Simulation summary

[r2SCAN meta-GGA] Hg2Zn3Se3Te2 [Cm, monoclinic]: volume of the conventional unit cell = 549.9 Å³, number of formula units Z = 2
[r2SCAN+rVV10] Hf5AuBi2 [I4/mcm, tetragonal]: volume of the conventional unit cell (32 atoms) = 689.6 Å³
[MACE-MPA-0 (machine-learned potential)] Sr4PbS5 [I4/m, tetragonal]: volume of the conventional unit cell = 553.0 Å³, number of formula units Z = 2, volume per atom = 27.65 Å³
[HSE06 hybrid DFT] PbAu2GeO4 [I222, orthorhombic]: volume of the conventional unit cell = 277.4 Å³, number of formula units Z = 2, volume per atom = 17.34 Å³
[MACE-MPA-0 (machine-learned potential)] Sn2C [I4_1/amd, tetragonal]: volume of the conventional unit cell (Z = 4) = 228.1 Å³
[DFT (PBEsol)] AlNiP [P-6m2]: volume of the conventional unit cell (Z = 1) = 39.91 Å³, volume per atom = 13.30 Å³
[r2SCAN+rVV10] Ba4Ac2GeTe5 [P-3m1, trigonal]: volume of the conventional unit cell = 487.6 Å³, number of formula units Z = 1, volume per atom = 40.63 Å³
[r2SCAN meta-GGA] LaRh2Ga2 [P4/nmm, tetragonal]: volume of the conventional unit cell (Z = 2) = 188.2 Å³
[MACE-MPA-0 (machine-learned potential)] SrNi2Ga2 [P4/nmm, tetragonal]: volume of the conventional unit cell (10 atoms) = 183.8 Å³, volume per atom = 18.38 Å³
[HSE06 hybrid DFT] AcSBr [P4/nmm, tetragonal]: volume of the conventional unit cell (6 atoms) = 191.2 Å³
[r2SCAN+U] K18Ni10Sn11O40 [P1, triclinic]: volume of the conventional unit cell = 1061 Å³, number of atoms in the cell = 79
[r2SCAN meta-GGA] cristobalite-type GeO2 [P4_12_12, tetragonal]: volume of the conventional unit cell = 176.6 Å³, number of atoms in the cell = 12
[rev-vdW-DF2] ordered Ge0.75Si0.25 [P-4m2, tetragonal]: volume of the conventional unit cell = 92.01 Å³, number of atoms in the cell = 4
[r2SCAN meta-GGA] MoSi [P2_13, cubic]: volume of the conventional unit cell (8 atoms) = 114.6 Å³
[DFT (PBEsol)] Cd3STe2 [P3m1, trigonal]: volume of the conventional unit cell = 371.1 Å³, number of atoms in the cell = 12
[r2SCAN meta-GGA] Hf3Ni2Si3 [Cmcm, orthorhombic]: volume of the conventional unit cell = 481.9 Å³, number of atoms in the cell = 32